[r²SCAN] Cr2 Na3 Se6 U1 [C2/m]: total DOS at the Fermi energy calculated with SOC = 0.12 per eV per atom
[HSE06] Ti1 Zn1 Zr1 [P4/nmm], lattice parameters set to ZrTiCu values: average DOS within approximately ±0.2 eV of the Fermi level = 0.813 states/eV per atom